Computed values

r2SCAN+rVV10 predicts that GaTe6Y3 (space group Cmc21, No. 36) has a ΔE(VB1–VB2) of 0.14 eV.
DFT-r2SCAN gives Bi2CaO5 (space group C2/c, No. 15) a ΔE(VB1–VB2) of 0.00 eV.
DFT-r2SCAN gives ILa2O8Tl (space group C2/m, No. 12) a ΔE(VB1–VB2) of 0.27 eV.
DFT-r2SCAN predicts that CaF2-type N2U has a ΔE(VB1–VB2) of 1.69 eV.
DFT-r2SCAN gives CO5Y2 (space group C2/c, No. 15) a ΔE(VB1–VB2) of 0.00 eV.
DFT-r2SCAN gives Rb2PtH4 (space group P42/mnm) a ΔE(VB1–VB2) of 0.00 eV.
r2SCAN+rVV10 gives BrFK (space group I4/mmm, No. 139) a ΔE(VB1–VB2) of 0.78 eV.
r2SCAN+rVV10 predicts that Br4F2HfRb2 (space group C2/m, No. 12) has a ΔE(VB1–VB2) of 0.19 eV.